DFT results

Crystal  Space group  System  Method  Remark  Result
cubic thallium chloride (TlCl)  Fm-3m  +2.25% shear, axes [110] and [001]  revPBE  -  energy relative to the unstrained cell 0.283 meV/atom; shear stress 0.107 GPa
cubic LaIn3  Pm-3m  ε_[110] = +3%, uniaxial  PET-OMAD-S (machine-learned potential)  -  energy relative to the unstrained cell 4.344 meV/atom; uniaxial stress, positive in tension 1.752 GPa
rock salt sodium fluoride  Fm-3m  (001) plane strained biaxially by +1%  WC  -  energy relative to the unstrained cell 0.319 meV/atom; mean in-plane stress, positive in tension 1.063 GPa
T2-MgAl2C2  -  uniaxial [11-20] strain of -3%, laterally clamped  DFT (PBEsol)  -  energy relative to the unstrained cell 11.53 meV/atom; uniaxial stress, positive in tension -11.06 GPa
zinc blende cadmium sulfide  F-43m  (001) plane strained biaxially by +1.2%  Stillinger-Weber (force field)  -  energy relative to the unstrained cell 2.601 meV/atom; mean in-plane stress, positive in tension 1.376 GPa
SiSn  P-6m2  +1.5% biaxial strain in the (0001) plane  GFN1-xTB (tight binding)  -  energy relative to the unstrained cell 4.518 meV/atom; mean in-plane stress, positive in tension 1.754 GPa
fluorite cadmium fluoride  Fm-3m  (001) plane strained biaxially by +0.8%  PET-OMAD-S (machine-learned potential)  -  energy relative to the unstrained cell 0.988 meV/atom; mean in-plane stress, positive in tension 1.506 GPa
Sn3S4Se2  -  isolated sheet, uniaxially strained in-plane by -0.75%, normal to a shortest lattice vector  PET-OMat-S (machine-learned potential)  -  energy relative to the unstrained cell 0.432 meV/atom; uniaxial stress, positive in tension -0.452 N/m
Ti2AlN MAX phase  -  (0001) plane strained biaxially by -3%, remaining dimensions unchanged  PET-MAD-S 1.6 (machine-learned potential)  -  energy relative to the unstrained cell 23.64 meV/atom; mean in-plane stress, positive in tension -10.62 GPa
antifluorite lithium selenide  -  (111) plane strained biaxially by +2%, remaining dimensions unchanged  MS2  -  energy relative to the unstrained cell 4.106 meV/atom; mean in-plane stress, positive in tension 1.749 GPa
α-lithium oxide  -  +1.5% shear, axes [001] and [110]  DFT (PBEsol)  -  energy relative to the unstrained cell 0.329 meV/atom; shear stress 0.880 GPa
iridium (Ir)  -  +6.75% shear, axes [001] and [110]  MEAM (force field)  -  energy relative to the unstrained cell 54.45 meV/atom; shear stress 18.21 GPa
tetragonal Sr2TiSnO6  I4/m  ε_[001] = -0.8%, uniaxial  rigid-ion Morse (force field)  doubtful  energy relative to the unstrained cell 0.526 meV/atom; uniaxial stress, positive in tension -1.665 GPa
MgHgF4  Cmmm  -0.8% biaxial strain in the (100) plane  DFT-LDA  -  energy relative to the unstrained cell 1.771 meV/atom; mean in-plane stress, positive in tension -2.045 GPa
trigonal AlBNP  P3m1  ε_[11-20] = +1%, uniaxial  PET-OMat-S (machine-learned potential)  -  energy relative to the unstrained cell 1.013 meV/atom; uniaxial stress, positive in tension 2.910 GPa
rutile TiO2  P42/mnm  +1% biaxial strain in the (001) plane  GFN1-xTB (tight binding)  -  energy relative to the unstrained cell 1.310 meV/atom; mean in-plane stress, positive in tension 2.252 GPa
zinc-blende InP  F-43m  +1.5% biaxial strain in the (111) plane, other dimensions held  DFT (PBE)  -  energy relative to the unstrained cell 4.639 meV/atom; mean in-plane stress, positive in tension 2.088 GPa
gallium arsenide (GaAs)  -  (001) plane strained biaxially by +2.4%  r2SCAN meta-GGA  -  energy relative to the unstrained cell 9.641 meV/atom; mean in-plane stress, positive in tension 2.746 GPa
tetragonal titanium orthosilicate (TiSiO4)  I-4m2  ε_[110] = +2.4%, uniaxial  WC  -  energy relative to the unstrained cell 4.132 meV/atom; uniaxial stress, positive in tension 5.519 GPa
m-Ni4B3  -  (001) plane strained biaxially by +2%, remaining dimensions unchanged  MACE-MPA-0 (machine-learned potential)  -  energy relative to the unstrained cell 11.14 meV/atom; mean in-plane stress, positive in tension 9.976 GPa
monoclinic ordered In0.875Al0.125N  Pm  (001) plane strained biaxially by +0.5%  GFN1-xTB (tight binding)  -  energy relative to the unstrained cell 0.365 meV/atom; mean in-plane stress, positive in tension 0.686 GPa
wurtzite boron phosphide  -  ε_[0001] = +1%, uniaxial  GFN1-xTB (tight binding)  -  energy relative to the unstrained cell 1.501 meV/atom; uniaxial stress, positive in tension 3.974 GPa
InGaP2  P3m1  +0.8% uniaxial strain along [0001]  PET-OMat-S+D3(BJ) (machine-learned potential)  -  energy relative to the unstrained cell 0.659 meV/atom; uniaxial stress, positive in tension 1.113 GPa
diamond (carbon)  -  (001) plane strained biaxially by -1%  PET-MAD-S 1.6 (machine-learned potential)  -  energy relative to the unstrained cell 4.052 meV/atom; mean in-plane stress, positive in tension -11.56 GPa
zinc blende Si0.5Ge0.5  -  (001) plane strained biaxially by +1%  GFN1-xTB (tight binding)  -  energy relative to the unstrained cell 1.642 meV/atom; mean in-plane stress, positive in tension 1.112 GPa
tetragonal niobium phosphide (NbP)  I41md  (001) plane strained biaxially by -1%  DFT (PBEsol)  -  energy relative to the unstrained cell 3.776 meV/atom; mean in-plane stress, positive in tension -3.837 GPa
beta′-CuZn  -  (111) plane strained biaxially by +2%, remaining dimensions unchanged  MACE-MPA-0 (machine-learned potential)  -  energy relative to the unstrained cell 8.445 meV/atom; mean in-plane stress, positive in tension 4.930 GPa
trigonal AlBPSb  P3m1  ε_[0001] = +1.6%, uniaxial  r2SCAN meta-GGA  -  energy relative to the unstrained cell 3.399 meV/atom; uniaxial stress, positive in tension 3.471 GPa
GaAl2N3  I4/mmm  +3% uniaxial strain along [100]  PET-OMat-S (machine-learned potential)  -  energy relative to the unstrained cell 9.832 meV/atom; uniaxial stress, positive in tension 11.59 GPa
B2 MgAg  -  (110) plane strained biaxially by +0.8%  DFT (PBEsol)  doubtful  energy relative to the unstrained cell 1.002 meV/atom
tetragonal barium peroxide  I4/mmm  (001) plane strained biaxially by -2.4%  DFT (PBEsol)  -  energy relative to the unstrained cell 13.04 meV/atom; mean in-plane stress, positive in tension -5.472 GPa
2H-tin disulfide  P-3m1  (0001) plane strained biaxially by -1.6%  PBE+D3  -  energy relative to the unstrained cell 5.354 meV/atom; mean in-plane stress, positive in tension -2.304 GPa